Simulation summary

crystal & space group & functional & remark & result \\
\hline
NaFeAs & P4/nmm & WC & doubtful & cell volume V (Z = 2) 103.3 Å³; volume per atom 17.21 Å³ \\
MnP-type NiSi & - & DFT-PBEsol & - & cell volume V (Z = 4) 94.45 Å³; volume per atom 11.81 Å³ \\
Ga3Mn5SnTi & Cm & r²SCAN+rVV10 & - & cell volume V 303.4 Å³; number of formula units Z 2 \\
NH4Cl & P-43m & revPBE+D3 & - & cell volume V (6 atoms) 54.90 Å³; volume per atom 9.150 Å³ \\
AgMgSi2Sr & I-4m2 & DFT-r2SCAN & - & cell volume V 210.5 Å³; number of formula units Z 2 \\
LiTl & Fd-3m & DFT-PBEsol & - & cell volume V 339.1 Å³; number of formula units Z 8; volume per atom 21.19 Å³ \\
Mg5Pd6Si & Cmmm & DFT-r2SCAN & - & cell volume V (Z = 2) 367.0 Å³ \\
Ba2O6SnZr & P4/mmm & DFT-r2SCAN & - & cell volume V 145.0 Å³; number of atoms in the cell 10 \\